Calculated properties

Q: What does hybrid DFT (HSE06) give for a tetragonal LiErO$_2$(1 0 3) slab [I4$_1$/amd, tetragonal] (terminated by Li over O and O, from the bulk band edges) (remark: 4f levels left out)?
A: The surface ionization energy is 6.3 eV.

Q: What does DFT (r2SCAN) give for the (102) surface of LiPrO2 [P21/c] (ending in PrO over O, from the bulk band edges) (remark: 4f levels left out)?
A: The surface ionization energy is 4.4 eV.

Task: estimate the hybrid DFT (HSE06) result for the (110) surface of Ag2ZnSiSe4 [I-4] (ending in half a plane of AgZn over Se, from the bulk band edges).
Answer: surface ionization energy 6.1 eV

Task: estimate the hybrid DFT (HSE06) result for the (010) surface of Ba3Zn6Si4TeO20 [C2/m] (ending in half a plane of O over Si2O4, from the bulk band edges).
Answer: surface ionization energy 7.9 eV

Task: estimate the r2SCAN+rVV10 result for the (0001) surface of TlYSe2 [R-3m].
Answer: surface ionization energy 4.2 eV

Q: What does hybrid DFT (HSE06) give for a cubic Hf$_3$GeO$_8$(1 1 1) slab [P$\bar{4}$3m, cubic] (terminated by O over 3 O, from the bulk band edges)?
A: The surface ionization energy is 8.1 eV.

Task: estimate the DFT (r2SCAN) result for an orthorhombic Pb$_3$O$_4$(0 1 0) slab [Pbam, orthorhombic] (terminated by Pb (out of PbO) over O (out of PbO) and O, from the bulk band edges).
Answer: surface ionization energy 4.3 eV

Q: What does DFT (r2SCAN) give for a cubic YIrH$_6$(1 1 0) slab [F$\bar{4}$3m, cubic]?
A: The surface ionization energy is 6.5 eV.

Task: estimate the r2SCAN+U result for a triclinic AgMnPO$_4$(0 1 0) slab [P$\bar{1}$, triclinic] (terminated by Ag over O (out of AgO), Ag (out of AgO) and PO, from the bulk band edges).
Answer: surface ionization energy 5.5 eV

Task: estimate the DFT (r2SCAN) result for a cubic FeSi$_{64}$(1 0 0) slab [P$\bar{4}$3m, cubic] (terminated by Si (out of 8 Si) over 8 Si, 8 Si, 8 Si, 8 Si, 8 Si and 8 Si, from the bulk band edges).
Answer: surface ionization energy 5.0 eV

Q: What does hybrid DFT (HSE06) give for a double perovskite Ba$_2$NiWO$_6$(1 1 0) slab (terminated by 2 O over Ba$_2$NiWO$_2$, from the bulk band edges)?
A: The surface ionization energy is 7.1 eV.

Q: What does DFT (r2SCAN) give for an orthorhombic MgB$_4$(2 1 0) slab [Pnma, orthorhombic]?
A: The surface ionization energy is 4.3 eV.

Q: What does hybrid DFT (HSE06) give for the (100) surface of PtVO4 [I41md] (ending in O over PtVO2, from the bulk band edges)?
A: The surface ionization energy is 7.0 eV.

Task: estimate the DFT (r2SCAN) result for a cubic Sr$_2$AuSb(1 1 1) slab [Fm$\bar{3}$m, cubic].
Answer: surface ionization energy 3.0 eV

Task: estimate the hybrid DFT (HSE06) result for a (100)-cut slab of MgBiS$_2$Br (slab thickness of about 13 Å, indexed in the ordered cell, Bi atoms nearest the surface replaced with Sb).
Answer: ionization potential 6.2 eV

Q: What does DFT (r2SCAN) give for the (001) surface of Cs4Zn3F10 [Cmce] (ending in half a plane of F over Zn, from the bulk band edges)?
A: The surface ionization energy is 7.3 eV.

Q: What does DFT (r2SCAN) give for the (11-20) surface of MgZn4Te5 [P3m1]?
A: The surface ionization energy is 5.6 eV.

Task: estimate the hybrid DFT (HSE06) result for the (001) surface of K2SbF5 [Cmcm] (ending in 2 F over K2SbF, from the bulk band edges).
Answer: surface ionization energy 7.3 eV

Q: What does hybrid DFT (HSE06) give for the (231) surface of BeB2C2 [Pmmn] (ending in BeB4 over BeC4 and BeB4, from the bulk band edges)?
A: The surface ionization energy is 5.4 eV.

Q: What does hybrid DFT (HSE06) give for a trigonal ordered ZnTe$_{0.5}$Se$_{0.5}$(10$\bar{1}$0) slab [P3m1, trigonal] (terminated by ZnSe over ZnTe, from the bulk band edges)?
A: The surface ionization energy is 5.6 eV.

Task: estimate the DFT (r2SCAN) result for a half-Heusler ScNiSb(1 0 0) slab (terminated by ScSb over Ni, from the bulk band edges).
Answer: surface ionization energy 3.7 eV

Task: estimate the DFT (r2SCAN) result for the (001) surface of Ag2CuPS4 [I-4] (ending in Ag (out of AgCu) over 2 S, from the bulk band edges).
Answer: surface ionization energy 5.0 eV

Q: What does r2SCAN+rVV10 give for a rhombohedral CdGaAl$_3$Sb$_4$Se(11$\bar{2}$0) slab [R3m, rhombohedral]?
A: The surface ionization energy is 5.2 eV.

Q: What does hybrid DFT (HSE06) give for an orthorhombic In$_2$Mo$_3$O$_{12}$(0 1 0) slab (terminated by 4 O over Mo and 2 Mo, from the bulk band edges)?
A: The surface ionization energy is 10.9 eV.

Task: estimate the hybrid DFT (HSE06) result for a triclinic Cu$_4$Ga$_3$AlSe$_8$(0 0 1) slab [P1, triclinic] (terminated by Se over Ga, Se and Al, from the bulk band edges).
Answer: surface ionization energy 5.7 eV

Task: estimate the hybrid DFT (HSE06) result for a triclinic Yb$_2$(C$_2$O$_4$)(HPO$_3$)$_2$·4H$_2$O(0 1 0) slab [P$\bar{1}$, triclinic] (terminated by H over O, O, H, H and P, from the bulk band edges).
Answer: surface ionization energy 8.3 eV

Q: What does r2SCAN+rVV10 give for an orthorhombic BaYCuS$_3$(1 3 0) slab [Cmcm, orthorhombic]?
A: The surface ionization energy is 4.0 eV.

Task: estimate the DFT (r2SCAN) result for the (110) surface of ThRu4P12 [Im-3] (ending in half a plane of P over P, from the bulk band edges).
Answer: surface ionization energy 4.9 eV

Q: What does r2SCAN+rVV10 give for a cubic OsTe$_2$(1 0 0) slab [Pa$\bar{3}$, cubic]?
A: The surface ionization energy is 4.9 eV.

Task: estimate the TPSS result for the (010) surface of GaAl4P4As [Imm2] (9.7 Å film).
Answer: surface ionization energy 5.3 eV

Q: What does DFT (r2SCAN) give for a hexagonal La$_3$CoInS$_7$(10$\bar{1}$0) slab [P6$_3$, hexagonal] (terminated by S over S and La, from the bulk band edges)?
A: The surface ionization energy is 5.7 eV.

Task: estimate the r2SCAN+rVV10 result for a tetragonal Hg$_2$SnSe$_4$(1 1 0) slab [I$\bar{4}$, tetragonal] (terminated by half a layer of Se over Hg, from the bulk band edges).
Answer: surface ionization energy 5.7 eV